{"compound": "V₂CaO₄", "space_group": "I4₁/a, No. 88", "method": "r2SCAN+U", "remark": "the magnetic order is undecided", "magnetic moment [μB per formula unit]": 4.00}
{"compound": "TiMoZrTe₆", "space_group": "R3, No. 146", "method": "r2SCAN+rVV10", "remark": "another spin order may be lower", "net moment per formula unit [μB]": 2.09}
{"compound": "CoIr₂W", "space_group": "I4/mmm, No. 139", "method": "HSE06", "remark": "another spin order may be lower", "net magnetic moment [μB per formula unit]": 2.25}
{"compound": "PuGe₃", "space_group": "Pm3̄m, No. 221", "method": "PBEsol+SOC", "remark": "not the ground state", "magnetic moment per formula unit [μB]": 4.00}
{"compound": "AlGaCu₂O₄", "space_group": "C2/m, No. 12", "method": "r²SCAN", "net moment [μB/formula unit]": 0.00}
{"compound": "PbNi", "space_group": "P4/nmm, No. 129", "method": "r²SCAN", "remark": "the magnetic order is undecided", "magnetic moment per formula unit [μB]": 0.00}
{"compound": "MgCoCuO3", "space_group": "Pmn21", "method": "BEEF-vdW", "remark": "doubtful; another spin order may be lower", "total magnetic moment [μB per formula unit]": 1.37}
{"compound": "Fe₇BC₂", "space_group": "Cmc2₁, No. 36", "method": "GGA-PBE", "total spin moment [μB per formula unit]": 12.0}
{"compound": "YLa₂Sr", "space_group": "R3m, No. 160", "method": "r²SCAN", "total magnetic moment [μB/formula unit]": 0.51}
{"compound": "Cs5Se2I", "space_group": "I4/mcm", "method": "r²SCAN", "magnetic moment [μB per formula unit]": 0.00}
{"compound": "MoK₃O₅", "space_group": "I4/mmm, No. 139", "method": "r²SCAN", "magnetic moment [μB/formula unit]": 0.00}
{"compound": "Sb₂SiO₅", "space_group": "Cmc2₁, No. 36", "method": "r2SCAN+D4", "magnetic moment per formula unit [μB]": 0.00}